Calculated properties

r2SCAN+U run on MnIn2SnO6 (space group R3), (11-20) surface, ending in O over 2 O, from the bulk band edges finished: surface ionization energy = 5.95 eV
DFT (r2SCAN) run on GeNV2 (20-21) surface (space group P63/mmc) finished: γ_surf = 1.60 J/m²